Calculated properties

At the r²SCAN level, La2PtSi [Amm2, #38] shows a L* (CIELAB colour) of 76, a CIELAB a* (+ red, − green) of 1, a CIELAB yellow-blue coordinate b* of 8 and a CIE 1976 a,b chroma of 8. At the r2SCAN0 level, tetragonal TbPO4 (remark: of the electrons alone, at long wavelengths) shows a refractive index (RI) of 1.71 and a Δn of 0.0895. Experiment gives it a refractive index of 1.677 (at 589 nm, in the basal plane). At the r²SCAN level, SrAgGa4 [Cmcm, #63] shows an avg. Bader charge (Sr) of 1.33 e, an avg. Bader charge (Ag) of -0.62 e and an avg. Bader charge (Ga) of -0.18 e. According to r²SCAN, TbBi2O4Br [P4/mmm] (at 300 K) has a lattice thermal conductivity κL in the a direction of 9.9 W/m-K, a κ_lat (b axis) of 9.9 W/m-K and a lattice thermal conductivity along [001] of 1.5 W/m-K. At the r2SCAN with HSE06 band edges level, an As substitutional on Te in IrSbTe [P213, #198] (in the growth that favours it most) shows a defect formation energy at mid-gap of 0.58 eV. According to r2SCAN+U, BaV6O11 [Cmcm, #63] has an E above hull of 10 meV/atom and a density of 5.24 g/cm3. At the r²SCAN level, BaPt2Ge2 [I4/mmm, #139] shows a width of the hyperbolic region of 0.00 eV and a mean imaginary part of the interband dielectric function from 800 to 2500 nm of 30. According to r²SCAN, Sc3Mg2Zn2 [C2/m, #12] has a K0 of 61 GPa. At the r²SCAN level, Y2Co3RuGe4 [P-4m2] (remark: doubtful) shows a DOS within ~0.2 eV of EF of 0.464 states/eV per atom. According to r²SCAN, Y6Mg23As [Fm-3m] has an ωp of 2.59 eV, a r.m.s. Fermi speed of 3.16 ×10⁵ m/s and an electrical resistivity times electron MFP of 26.6 ×10⁻¹⁶ Ω m². At the r²SCAN level, Ce3Rh2Ge2 [Pbcm, #57] shows a n(Ge 4s) per atom summed over filled states of 1.3, an occupied Ge 4s band center relative to the Fermi level of -8.68 eV, a n(Ge 4p) per atom summed over filled states of 2.8 and an occupied Ge 4p band center relative to the Fermi level of -2.48 eV. According to r²SCAN, SrFeAl11 [C2/m, #12] has a single-crystal elastic constant C46 of -5.2 GPa. At the r2SCAN+rVV10 level, a (110)-oriented surface of Al4Sb3As [P-43m, #215] (outermost layer Al2SbAs, subsurface Al, from the bulk band edges) shows a VBM depth below vacuum of 5.08 eV. According to r2SCAN with HSE06 band edges, F on O's site in Mg3HgO4 [Cmmm] (site 4h at 0.22 0 0.5, in equilibrium with the phases into which the crystal would decompose) has a defect formation energy at mid-gap of 0.40 eV. At the r²SCAN level, Y3Ir2PdSn3 [P-62m, #189] shows an absorption cross section per particle volume (C_abs/V) for a small sphere immersed in water, 400 to 700 nm of 14 μm²/μm³ and an absorption cross section per particle volume (C_abs/V) for a small sphere immersed in water, 700 to 1350 nm of 4.7 μm²/μm³. According to LDA, CTe2 [Pnma, #62] has a volume per atom of 30.8 Å^3/atom.